Calculated properties

β-MoNi4; HSE06; unit cell volume: 112.4 Å³; number of formula units Z: 2